Simulation summary

Task: estimate the HSE06 hybrid DFT result for Ba4CaTe5 in R-3m (+1.5% biaxial strain in the (0001) plane).
Answer: computed minimum direct band gap 2.782 eV, elastic strain energy 2.646 meV/atom and direction-averaged in-plane stress σ_ip (positive for tension) 0.728 GPa

Q: What does r2SCAN+rVV10 shifted to the HSE06 gap give for K2HgSe2 in C2/m?
A: The RI at 589 nm (along b) is 1.85, the RI at 589 nm (vibration direction 16° from a) is 1.87 and the refractive index (589 nm, 33° from c) is 2.52.